DFT results

[r2SCAN+rVV10 and HSE06] TlCu(CO₃)(OH) (P6₃/m): static relative permittivity = 9.9
[DFT-PBEsol] ordered CsLiMg₀.₅Zn₀.₅S₂ (C222): static relative permittivity = 9.3
[r2SCAN+D3(BJ)-ATM] SiO2 (I-42d): static relative permittivity = 3.8 [experiment: SiO2 (amorphous, fused quartz): static permittivity = 3.78 (at 1 kHz)]
[DFT-r2SCAN] KCuO (I4/mmm): static relative permittivity = 6.2
[r2SCAN and r2SCAN+rVV10] Ba2SrAl2P4 (C2/m): static relative permittivity = 16.0
[r2SCAN+D4] NaI (Fm-3m): static relative permittivity = 6.8 [experiment: static permittivity = 7.26 (NaCl type, infrared reflectivity oscillator fit)]
[r2SCAN+U and HSE06] Fe₃Al₂Si₃O₁₂ (Cc): static relative permittivity = 13.0
[DFT-r2SCAN] In₂B₂O₄SeS (Cm): static relative permittivity = 12.2
[DFT-r2SCAN] Fr₂Na₃BrCl₄ (Cm): static relative permittivity = 6.2
[DFT-PBEsol] BeZnTe₂ (P-4m2), (001) biaxial strain, ε∥ = +1.5%, ε⊥ = 0: static relative permittivity = 10.3
[r2SCAN and r2SCAN+rVV10] Ag₃VS₄ (P-43m): static relative permittivity = 5.9
[DFT-r2SCAN] CsHIF₇ (P-1): static relative permittivity = 6.2
[DFT-r2SCAN] SrAg₂O₄ (I4₁/a): static relative permittivity = 10.7
[DFT-PBE] NaClO3 (P213): static relative permittivity = 5.8 [experiment: static permittivity = 5.28]
[DFT-PBEsol] ordered BaAl₀.₅Ga₁.₅O₄ (P1): static relative permittivity = 14.4
[DFT-r2SCAN] SrZn₂O₃ (Imm2): static relative permittivity = 11.3
[DFT-PBEsol] CsAgI2 (P4/nmm), on the lattice of CsAgBr2: static relative permittivity = 7.6
[DFT-r2SCAN] Bi₇O₅F₁₁ (C2): static relative permittivity = 32.5
[r2SCAN and r2SCAN+rVV10] MgCdSe2 (Cm): static relative permittivity = 8.0
[DFT-PBEsol] BaAlGaSe4 (Ama2), +3% uniaxial strain along [001], other dimensions held: static relative permittivity = 9.6
[DFT-PBEsol] LuCu₂GaS₄ (I-4): static relative permittivity = 10.3
[DFT-r2SCAN] reidite (zirconium silicate), 5 GPa: static relative permittivity = 14.4 [experiment: ZrSiO4 (zircon, I41/amd) at ambient pressure: static permittivity = 12 (293 K)]
[DFT-PBEsol] ordered SrS₀.₈Se₀.₂ (C2/m): static relative permittivity = 11.6
[DFT-PBEsol] MgInAlTe₄ (I-4): static relative permittivity = 10.8
[r2SCAN and r2SCAN+rVV10] Ba2HgS5 (Pnma): static relative permittivity = 8.9
[DFT-r2SCAN] ZrPtSn (F-43m): static relative permittivity = 19.7
[DFT-r2SCAN] cubic cadmium telluride, +3% uniaxial strain parallel to [110] (remark: doubtful): static relative permittivity = 10.9 [experiment: unstrained CdTe (F-43m): static permittivity = 10.36]